DFT results

DFT-r2SCAN run on Al4Ga3ZnBa2 [#115] finished: energy above hull = 18 meV/atom, cohesive energy = 3.23 eV/atom, states at Fermi level = 0.24 per eV per atom, unenhanced Sommerfeld coefficient = 5.7 mJ/(mol K²), density = 4.85 g/cm³
PBEsol+DMFT run on TiSc2N3 [#164] finished: electronic heat capacity coefficient γ = 3.228 mJ/(mol K²)
DFT-r2SCAN run on CaCu(SeO3)2 [C2/c] finished: vibrational entropy (50 K) = 19 J/(mol K), vibrational entropy (100 K) = 64 J/(mol K), vibrational entropy (200 K) = 151 J/(mol K), vibrational entropy (298 K) = 221 J/(mol K), vibrational entropy (600 K) = 370 J/(mol K), vibrational entropy (1000 K) = 491 J/(mol K)
r2SCAN+U+rVV10 run on Tl2Ni(H2P2O7)2·2H2O [P-1] finished: vibrational entropy (50 K) = 81 J/(mol K), vibrational entropy (100 K) = 186 J/(mol K), vibrational entropy (200 K) = 366 J/(mol K), vibrational entropy (298 K) = 518 J/(mol K), vibrational entropy (600 K) = 874 J/(mol K), vibrational entropy (1000 K) = 1197 J/(mol K)